| Crystal | Space group | Theory | Result |
|---|---|---|---|
| GaKS4Sn | I-4 | SevenNet-l3i5 (machine-learned potential) | conventional cell volume 419.1 Å³; number of formula units Z 2 |
| Hg3S2Se | I-4m2 | PBE+D3(BJ) | conventional cell volume 328.0 Å³; number of formula units Z 2; volume per atom 27.34 Å³ |
| CoIrNb | P6_3/mmc | HSE | conventional cell volume (6 atoms) 81.51 Å³; volume per atom 13.59 Å³ |
| Sc5Au | C2/m | SOGGA | conventional cell volume 263.8 Å³; number of atoms in the cell 12; volume per atom 21.98 Å³ |
| Hf2InN | R-3m | HSE03 | conventional cell volume (hexagonal axes) 201.8 Å³; number of atoms in the cell 12 |
| C5Si4V | P3m1 | PET-OMat-S (machine-learned potential) | conventional cell volume 107.3 Å³; number of atoms in the cell 10; volume per atom 10.73 Å³ |
| Ge3SSeTe | P3m1 | MS2 | conventional cell volume 135.4 Å³; number of atoms in the cell 6; volume per atom 22.56 Å³ |
| BiGaS3 | Ama2 | r²SCAN+rVV10 | conventional cell volume 510.6 Å³; number of formula units Z 4 |
| Au2Pt | P-3m1 | r²SCAN | conventional cell volume 50.01 Å³; number of atoms in the cell 3; volume per atom 16.67 Å³ |
| NpRb2S6Tm2 | C2/m | r²SCAN+rVV10 | conventional cell volume 629.0 Å³; number of formula units Z 2; volume per atom 28.59 Å³ |
| Pt5Al | P-62m | HSE | conventional cell volume (6 atoms) 89.56 Å³ |
| C4H6Cl10Ge4 | P-1 | rVV10 | conventional cell volume (24 atoms) 455.6 Å³ |
| CSi5 | P3m1 | MACE-MPA-0 (machine-learned potential) | conventional cell volume 102.3 Å³; number of atoms in the cell 6; volume per atom 17.05 Å³ |
| calcium titanium oxide | R-3 | r²SCAN | conventional cell volume (hexagonal axes) 363.0 Å³; number of formula units Z 6 |
| MnAlGe | Pnma | r²SCAN | conventional cell volume (Z = 4) 153.7 Å³; volume per atom 12.81 Å³ |
| Rh2TaZn | I4/mmm | PET-MAD-S 1.6 (machine-learned potential) | conventional cell volume 117.5 Å³; number of formula units Z 2 |
| Sc4MgSi2 | Ibam | r²SCAN | conventional cell volume 2899 Å³; number of atoms in the cell 140; volume per atom 20.71 Å³ |
| Ba2SrCaO4 | P4/mmm | HSE | conventional cell volume 149.2 Å³; number of formula units Z 1 |
| CCrN3Ti3 | Cm | PET-OMat-S (machine-learned potential) | conventional cell volume 152.3 Å³; number of formula units Z 2 |
| C2GaNaO6 | R-3 | r²SCAN | conventional cell volume (hexagonal axes) 302.1 Å³; number of formula units Z 3 |
| AuZrP2 | P4/nmm | r²SCAN | conventional cell volume 137.4 Å³; number of formula units Z 2; volume per atom 17.18 Å³ |
| Cu4PdSr | P-6m2 | N12 | conventional cell volume 97.34 Å³; number of atoms in the cell 6; volume per atom 16.22 Å³ |
| Fe4IrMnSi2 | P-4m2 | PET-OMat-S (machine-learned potential) | conventional cell volume 93.17 Å³; number of atoms in the cell 8; volume per atom 11.65 Å³ |
| PPtSr | P6_3/mmc | r²SCAN | conventional cell volume 131.9 Å³; number of atoms in the cell 6 |
| GeSn | P6_3mc | GFN1-xTB (tight binding) | conventional cell volume 113.1 Å³; number of formula units Z 2; volume per atom 28.27 Å³ |
| B2F2O3Sr | P31m | HSE | conventional cell volume 80.08 Å³; number of atoms in the cell 8 |
| ordered ZnS0.75Se0.25 | Cmmm | GGA-PBE | conventional cell volume 278.2 Å³; number of atoms in the cell 16 |
| InGaO3 | R32 | MACE-MPA-0 (machine-learned potential) | conventional cell volume (hexagonal axes) 346.5 Å³; number of formula units Z 6 |
| Ba2Sn4TlZn3 | P-4m2 | r²SCAN | conventional cell volume (10 atoms) 272.7 Å³ |
| B2Mo2Ru | Pnnm | r²SCAN | conventional cell volume 220.2 Å³; number of atoms in the cell 20; volume per atom 11.01 Å³ |
| S4Se6Sn3Ti2 | P3m1 | r²SCAN+rVV10 | conventional cell volume (15 atoms) 352.5 Å³ |
| chalcopyrite MgSiAs2 | I-42d | HSE | conventional cell volume (16 atoms) 374.7 Å³; volume per atom 23.42 Å³ |